Simulation summary

orthorhombic CuTi2Si4 in Cmcm by r²SCAN => lowest principal value of ρ_e-ph at 300 K from the r2SCAN functional 21.59 μΩ cm
CsCl-type ZnTi, neutral missing zinc atom, 32-atom host supercell, Zn-rich regime by LDA (remark: doubtful: it includes the strain energy of another functional's geometry) => formation energy 2.20 eV
rock-salt NaCl in Fm-3m by r2SCAN+SOC => split-off energy Δ_so 0.13 eV, valence-band spin splitting 0.00 meV, α (VB spin splitting) 0.00 eV Å, conduction-band spin splitting 0.00 meV, spin-splitting strength α in the conduction band 0.00 eV Å
triclinic In2ZnTe2S2 in P1, hole transport by HSE06+SOC => thermopower S with 1e+18 carriers/cm³ at 900 K 628 μV K⁻¹, thermopower S with 1e+19 carriers/cm³ at 900 K 430 μV K⁻¹, thermopower S with 1e+20 carriers/cm³ at 900 K 242 μV K⁻¹, thermopower S with 1e+21 carriers/cm³ at 900 K 99 μV K⁻¹
orthorhombic Sn2CaO3 in Pnma, free-standing 2D crystal, 2 layers thick by LDA => surface EA 3.35 eV
Mg2CdPuO6 in R3 by r²SCAN => magnetization 0.19 T
wurtzite AlN, substitutional sulfur impurity at the nitrogen site adjacent to a substitutional oxygen impurity at the nitrogen site by PBE0 => (+2/0) thermodynamic transition level above the valence band edge 4.67 eV
Zr4C3 in C2/m by r²SCAN => imaginary part of the interband dielectric function at 3 eV 11, imaginary part of the interband dielectric function at 5 eV 9.1
monoclinic Ru2Ni2Sr2Si3Ge in C2 by PBEsol => average DOS within approximately ±0.2 eV of the Fermi level 0.395 states/eV per atom
tetragonal Cu3AgMo2Nb2 in P4mm, -0.8% equibiaxial strain in (001) by r²SCAN => average DOS within approximately ±0.2 eV of the Fermi level 0.778 states/eV per atom, E_strained − E_unstrained 2.190 meV per atom, mean in-plane stress (negative in compression) -2.388 GPa
triclinic C30H22Co2N4O10 in P-1 by r2SCAN+rVV10 => d ln M/d ln V 0.05, inverse volume compressibility 18.1 GPa
tetragonal Ni3PtFe2 in P4/mmm by PBEsol => calculated energy band gap 0.00 eV
hexagonal AuBaSb in P6_3/mmc by r2SCAN+rVV10 => N(E_F) including spin-orbit coupling 0.03 per eV per atom
orthorhombic AlAgSeS in I2_12_12_1, 300 K by r²SCAN => phononic part of the thermal conductivity 0.70 W/(m K), lattice contribution to thermal conductivity in the isotopically pure limit 0.70 W/(m K), lattice thermal conductivity κ_L for 100 nm grains 0.63 W/(m K), lattice thermal diffusivity (D_lat) 0.43 mm²/s, isochoric volumetric heat capacity 1.64 MJ/(m³ K), heat-capacity-weighted anharmonic linewidth-to-frequency ratio in percent 5.0
Mn2VTe4 in C2/m by r²SCAN => volume 25.5 Å³/atom
monoclinic Ac2PrNa3Te6 in C2/m by r2SCAN+rVV10 => average electron effective mass 0.47 m0
orthorhombic Y2CsBr7 in Cmmm by SevenNet-l3i5 (machine-learned potential) => heat of formation -1.95 eV/atom
tetragonal CdK2RbBr5 in I4/mcm by r2SCAN+rVV10 => average electron effective mass 0.48 m0
ZrHfO4 in Pc, missing hafnium atom adjacent to a substitutional tungsten impurity at the hafnium site, ordered alloy by r²SCAN (remark: W_Hf–v_Hf(-4) may not be converged; W_Hf–v_Hf can rearrange into a lower defect; a level of W_Hf–v_Hf may be missing) => (−3/−4) thermodynamic transition level above the valence band edge 3.55 eV
monoclinic ScAgTlCl6 in C2 by r2SCAN+rVV10 => antiferromagnetic-to-paramagnetic transition temperature 23 K, MFA critical temperature T_c 40 K, paramagnetic Curie–Weiss temperature -19 K, magnon bandwidth W 26 meV
tetragonal BiIn7Cs2 in P-4m2 by r²SCAN => closest In–In contact distance 2.96 angstrom, shortest In–Bi bond length 3.11 angstrom, shortest Cs–In bond length 3.96 angstrom
Dy4SnSiS2 in I-4m2 by PBEsol => volume 23.7 Å³/atom
hexagonal Sr2NO6H3 in P-62m, missing strontium atom by r2SCAN with HSE06 band edges => FWHM at 300 K of the luminescence from electron capture by a centre of charge -1 0.79 eV
orthorhombic Au4Ti in Immm by r²SCAN => 3d-projected local density of states at the Fermi level per eV per titanium atom 1.31, 5d-projected local density of states at the Fermi level per eV per gold atom 0.077
HgBeF4 in Cmcm by r²SCAN => volume 13.1 Å³/atom
orthorhombic PuLi2O4 in Pnma by r²SCAN => magnetic moment on the plutonium atom 1.89 μ_B
monoclinic Ga4Y2Sr6O15 in C2, gallium on the yttrium site, at the allowed chemical potentials that minimize its formation energy by r2SCAN with HSE06 band edges (remark: further charges may be stable) => formation energy at the VBM for charge state 0 1.06 eV
LuBiO3 in Pnma by r2SCAN+D3(BJ) => calculated energy band gap 3.35 eV
tetragonal W2K4OCl10 in I4/mmm by r2SCAN+U+rVV10 => splitting between the top valence band and the next same-spin band 0.09 eV
orthorhombic PbRu2Ce2 in Cmmm by r²SCAN => real part of the dielectric constant at a wavelength of 633 nm 1.2, imaginary part of the relative permittivity at 633 nm 33
monoclinic Sn16Au4Pd11Os in C2/m, (110) facet by learned potential, on a structure that it relaxed and DFT didn't => hydrogen adsorption energy predicted by a machine-learning interatomic potential on a structure optimised by the potential rather than by DFT -0.33 eV, sulfur adsorption energy predicted by a machine-learning interatomic potential on a structure optimised by the potential rather than by DFT -0.75 eV, adsorption energy of H relative to that of S from a machine-learned potential, on a structure relaxed with that potential rather than DFT 0.42 eV
ErCrO3 in Pnma by r2SCAN+U shifted to the HSE06 gap (remark: 4f levels left out) => photon energy at which the direct absorption coefficient reaches 1 μm⁻¹ 4.67 eV, calculated E_onset − E_g 0.23 eV, photon energy at which the direct absorption coefficient reaches 10 μm⁻¹ 5.28 eV, direct optical absorption coefficient α at λ = 589 nm 0.00 per μm, ideal solar cell efficiency η (thickness L = 0.5 μm, direct absorption) 0.0 %